Computed values

At the r2SCAN meta-GGA level, HfYK₂S₄ in P2/m, no. 10 shows an electronic DOS at the Fermi energy of 0.31 per eV per atom. According to r2SCAN meta-GGA, BiGaMg₁₄ in Amm2, no. 38 has an electronic DOS at the Fermi energy of 0.34 per eV per atom. At the r2SCAN meta-GGA level, Sn₄Pt₃NiSr₂ in P-4m2, no. 115 shows an electronic DOS at the Fermi energy of 0.46 per eV per atom. According to r2SCAN meta-GGA, PtIr₅La₈ in I-4, no. 82 has an electronic DOS at the Fermi energy of 0.50 per eV per atom. At the r2SCAN meta-GGA level, Ti₂PaBa₃O₉ in P-3m1, no. 164 shows an electronic DOS at the Fermi energy of 0.24 per eV per atom. According to r2SCAN meta-GGA, Pt₇ScSr₂P₃ in I-4m2, no. 119 has an electronic DOS at the Fermi energy of 0.30 per eV per atom. At the r2SCAN meta-GGA level, TcNb₂Ta₂ in I4/mmm, no. 139 shows an electronic DOS at the Fermi energy of 0.72 per eV per atom. At the r2SCAN+rVV10 level, AgTeCl in C2/m, no. 12 shows an electronic DOS at the Fermi energy of 0.34 per eV per atom.